{"compound": "BeIn2Br4", "space_group": "P21/m", "method": "r2SCAN+rVV10", "average Bader volume per Be atom [Å³]": 2.1, "average Bader volume per In atom [Å³]": 30.3, "average Bader volume per Br atom [Å³]": 36.0}
{"compound": "La3Ir2Zn", "space_group": "Pnma", "method": "r2SCAN", "average Bader volume per La atom [Å³]": 24.1, "average Bader volume per Ir atom [Å³]": 31.5, "average Bader volume per Zn atom [Å³]": 17.5}
{"compound": "Au6InO8Cl", "space_group": "Fm-3m", "method": "r2SCAN", "average Bader volume per Au atom [Å³]": 19.1, "average Bader volume per In atom [Å³]": 12.4, "average Bader volume per O atom [Å³]": 10.7, "average Bader volume per Cl atom [Å³]": 29.6}
{"compound": "KMnO2", "space_group": "P21/m", "method": "r2SCAN+U", "average Bader volume per K atom [Å³]": 19.1, "average Bader volume per Mn atom [Å³]": 9.8, "average Bader volume per O atom [Å³]": 15.1}
{"compound": "ScMgAg", "space_group": "Pnma", "method": "r2SCAN", "average Bader volume per Sc atom [Å³]": 14.0, "average Bader volume per Mg atom [Å³]": 7.7, "average Bader volume per Ag atom [Å³]": 40.5}
{"compound": "Ca8Pd2Ga", "space_group": "Cm", "method": "r2SCAN", "average Bader volume per Ca atom [Å³]": 19.6, "average Bader volume per Pd atom [Å³]": 59.2, "average Bader volume per Ga atom [Å³]": 64.6}
{"compound": "CaMg3O4", "space_group": "Cmmm", "method": "r2SCAN", "average Bader volume per Ca atom [Å³]": 10.2, "average Bader volume per Mg atom [Å³]": 4.8, "average Bader volume per O atom [Å³]": 14.8}
{"compound": "Ba8Cr3N8", "space_group": "C2/m", "method": "r2SCAN", "average Bader volume per Ba atom [Å³]": 28.0, "average Bader volume per Cr atom [Å³]": 20.3, "average Bader volume per N atom [Å³]": 18.6}
{"compound": "FrNbS4", "space_group": "C2/c", "method": "r2SCAN+rVV10", "average Bader volume per Fr atom [Å³]": 43.1, "average Bader volume per Nb atom [Å³]": 12.7, "average Bader volume per S atom [Å³]": 31.7}
{"compound": "Mg2AgSn", "space_group": "P21/m", "method": "r2SCAN", "average Bader volume per Mg atom [Å³]": 7.4, "average Bader volume per Ag atom [Å³]": 32.5, "average Bader volume per Sn atom [Å³]": 37.8}
{"compound": "Sc6Ge2Se3S", "space_group": "C2/m", "method": "r2SCAN", "average Bader volume per Sc atom [Å³]": 11.3, "average Bader volume per Ge atom [Å³]": 29.9, "average Bader volume per Se atom [Å³]": 29.6, "average Bader volume per S atom [Å³]": 26.2}
{"compound": "La3Ni2Ag4", "space_group": "C2/m", "method": "r2SCAN", "average Bader volume per La atom [Å³]": 22.9, "average Bader volume per Ni atom [Å³]": 19.8, "average Bader volume per Ag atom [Å³]": 24.2}
{"compound": "Hf4Ir3Cu", "space_group": "I4/mmm", "method": "r2SCAN", "average Bader volume per Hf atom [Å³]": 12.9, "average Bader volume per Ir atom [Å³]": 24.3, "average Bader volume per Cu atom [Å³]": 14.8}
{"compound": "Ca8AsP3Br4", "space_group": "R-3m", "method": "r2SCAN+rVV10", "average Bader volume per Ca atom [Å³]": 14.5, "average Bader volume per As atom [Å³]": 40.8, "average Bader volume per P atom [Å³]": 39.0, "average Bader volume per Br atom [Å³]": 39.3}
{"compound": "K3Ca2PaSe6", "space_group": "C2/m", "method": "r2SCAN+rVV10", "average Bader volume per K atom [Å³]": 21.5, "average Bader volume per Ca atom [Å³]": 14.0, "average Bader volume per Pa atom [Å³]": 20.0, "average Bader volume per Se atom [Å³]": 39.7}
{"compound": "LaNiPdGe2", "space_group": "I-4m2", "method": "r2SCAN", "average Bader volume per La atom [Å³]": 21.3, "average Bader volume per Ni atom [Å³]": 14.8, "average Bader volume per Pd atom [Å³]": 19.1, "average Bader volume per Ge atom [Å³]": 18.6}
{"compound": "Na3Eu2(BO3)3", "space_group": "Amm2", "method": "r2SCAN", "average Bader volume per Na atom [Å³]": 8.6, "average Bader volume per Eu atom [Å³]": 14.4, "average Bader volume per B atom [Å³]": 1.6, "average Bader volume per O atom [Å³]": 15.2}
{"compound": "Sr3AuIn3", "space_group": "C2/m", "method": "r2SCAN", "average Bader volume per Sr atom [Å³]": 22.5, "average Bader volume per Au atom [Å³]": 33.6, "average Bader volume per In atom [Å³]": 40.6}
{"compound": "Ca2TaWO6", "space_group": "P21/m", "method": "r2SCAN+U", "average Bader volume per Ca atom [Å³]": 11.6, "average Bader volume per Ta atom [Å³]": 9.0, "average Bader volume per W atom [Å³]": 12.9, "average Bader volume per O atom [Å³]": 13.0}
{"compound": "Sr2CeUO6", "space_group": "P21/c", "method": "r2SCAN+U", "average Bader volume per Sr atom [Å³]": 17.3, "average Bader volume per Ce atom [Å³]": 17.9, "average Bader volume per U atom [Å³]": 15.3, "average Bader volume per O atom [Å³]": 15.6}
{"compound": "CaCu3Ge4O12", "space_group": "Im-3", "method": "r2SCAN", "average Bader volume per Ca atom [Å³]": 10.4, "average Bader volume per Cu atom [Å³]": 9.1, "average Bader volume per Ge atom [Å³]": 6.0, "average Bader volume per O atom [Å³]": 10.5}
{"compound": "BaCaSn6", "space_group": "P-6m2", "method": "r2SCAN", "average Bader volume per Ba atom [Å³]": 27.0, "average Bader volume per Ca atom [Å³]": 16.7, "average Bader volume per Sn atom [Å³]": 32.7}